Computed values

Task: estimate the PET-OMAD-S (machine-learned potential) result for Cu2Si in P4/nmm.
Answer: conventional cell volume 75.12 Å³, number of formula units Z 2 and volume per atom 12.52 Å³

Q: What does DFT (LDA) give for Hf3Cu in P4/mmm?
A: The unit-cell volume (4 atoms) is 72.83 Å³.

Task: estimate the MS0 result for BeCdGeS2O2 in C2.
Answer: conventional cell volume (14 atoms) 225.2 Å³

Task: estimate the DFT-r2SCAN result for magnesium tantalum oxide (Mg5Ta4O15) in P1.
Answer: cell volume (24 atoms) 262.6 Å³ and volume per atom 10.94 Å³

Task: estimate the TPSS result for CuInSiTe4 in I-4.
Answer: unit cell volume (Z = 2) 446.5 Å³

Q: What does r²SCAN+U+rVV10 give for rhombohedral chromium trichloride?
A: The unit-cell volume (hexagonal axes) is 533.0 Å³ and the number of formula units Z is 6.

Task: estimate the r²SCAN+D3(BJ) result for Sr2Ca2Mg2SbAsP2 in Cm.
Answer: unit-cell volume 524.0 Å³ and number of atoms in the cell 20

Q: What does r²SCAN+U give for zinc iron oxide (Zn5Fe18O32) in I-4?
A: The unit-cell volume (110 atoms) is 1209 Å³.

Q: What does PBE+D3(BJ) give for silver indium iodide (AgInI4) in R-3m?
A: The unit-cell volume (hexagonal axes, Z = 6) is 1204 Å³ and the volume per atom is 33.44 Å³.

Task: estimate the r²SCAN0 result for potassium actinium bromide (K3AcBr6) in P-6m2.
Answer: cell volume 378.0 Å³, number of formula units Z 1 and volume per atom 37.80 Å³

Task: estimate the r²SCAN+rVV10 result for BiInTe in Pnma.
Answer: cell volume 420.0 Å³, number of atoms in the cell 12 and volume per atom 35.00 Å³

Q: What does r²SCAN+D4 give for BaMgCO3F2 in P63/m?
A: The volume of the conventional unit cell is 197.5 Å³ and the number of atoms in the cell is 16.

Task: estimate the DFT (LDA) result for AlPO4 (aluminum orthophosphate) in P21.
Answer: conventional cell volume 172.2 Å³, number of formula units Z 2 and volume per atom 14.35 Å³

Task: estimate the r²SCAN+rVV10 result for ZnSeCl in P-3m1.
Answer: unit cell volume (Z = 2) 158.3 Å³

Q: What does rev-vdW-DF2 give for lithium zinc oxide (LiZnO) in R-3m?
A: The unit-cell volume (hexagonal axes, 18 atoms) is 240.7 Å³ and the volume per atom is 13.37 Å³.

Task: estimate the DFT-PBEsol result for Ca2Cd2O3S in P4/mmm.
Answer: cell volume V (8 atoms) 124.3 Å³

Q: What does CAM-B3LYP give for KHgN3O6 in R3?
A: The cell volume (hexagonal axes, Z = 3) is 485.3 Å³.

Q: What does r²SCAN+D3(BJ) give for Hf2ZrTe3S2Se in Cm?
A: The unit cell volume (18 atoms) is 502.5 Å³ and the volume per atom is 27.91 Å³.

Task: estimate the DFT-PBEsol result for magnesium lanthanum nickel phosphide (MgLaNi2P2) in P-3m1.
Answer: unit-cell volume 93.48 Å³, number of atoms in the cell 6 and volume per atom 15.58 Å³

Task: estimate the DFT (LDA) result for cobalt ruthenium silicide (Co2RuSi) in Fm-3m.
Answer: volume of the unit cell 179.9 Å³ and number of formula units Z 4

Q: What does PET-MAD-S 1.6 (machine-learned potential) give for Ca3WO6 in R-3?
A: The unit-cell volume (hexagonal axes) is 831.4 Å³ and the number of atoms in the cell is 60.

Q: What does r²SCAN+rVV10 give for PbS2 (lead(IV) sulfide) in Pa-3?
A: The volume of the unit cell is 326.4 Å³ and the number of atoms in the cell is 12.

Q: What does PET-MAD-S 1.6 (machine-learned potential) give for SrZrPt2 intermetallic in P4/mmm?
A: The cell volume V is 87.36 Å³ and the number of formula units Z is 1.

Task: estimate the r²SCAN+rVV10 result for NbGeAs in P4/nmm.
Answer: unit cell volume (Z = 2) 101.3 Å³ and volume per atom 16.88 Å³

Task: estimate the DFT-PBEsol result for zirconium molybdenum boride (Zr2MoB6) in P6/mmm.
Answer: conventional cell volume (Z = 1) 85.95 Å³

Q: What does PBE+D3(BJ) give for PtS2 (platinum(IV) sulfide) in P-3m1?
A: The unit-cell volume (3 atoms) is 51.85 Å³.

Q: What does DFT-HSE06 give for titanium tin molybdenum oxide (Ti8Sn15MoO48) in Cmm2?
A: The cell volume V is 1644 Å³ and the number of formula units Z is 2.

Task: estimate the r²SCAN+rVV10 result for Y3In5 intermetallic in Cmcm.
Answer: unit-cell volume 813.4 Å³ and number of atoms in the cell 32

Q: What does GFN1-xTB (tight binding) give for ordered WS0.5Se1.5 in Pmm2?
A: The cell volume (12 atoms) is 220.1 Å³.

Task: estimate the rVV10 result for hafnium tin sulfide (HfSnS4) in P2/m.
Answer: volume of the conventional unit cell 140.1 Å³ and number of atoms in the cell 6

Task: estimate the DFT-PBEsol result for Nb7Co intermetallic in Pm-3.
Answer: unit-cell volume (8 atoms) 134.6 Å³ and volume per atom 16.83 Å³

Q: What does DFT-r2SCAN give for Ta3Fe3Ni3AlGa2 in Imm2?
A: The unit cell volume is 315.1 Å³ and the number of formula units Z is 2.